r2SCAN meta-GGA gives the (0001) surface of PtNi2Cu3 (R-3m) (6.3 Å film) an E_surf of 1.50 J/m².
r2SCAN meta-GGA predicts that Pd8Si2S (C2/m) has an intensity reflection coefficient at 450 nm of 49 %, an intensity reflection coefficient at 550 nm of 52 %, an intensity reflection coefficient at 633 nm of 55 % and an intensity reflection coefficient at 650 nm of 55 %.